First-principles data

At the a search for hops corrected in HSE06 (with a learned potential, which alone relaxed some or all structures) level, La2MgSiO6 (space group R-3) (ion: H, by: interstitial, directions: 3) shows a migration barrier for interstitial H in all three directions, by HSE06 of 0.33 eV.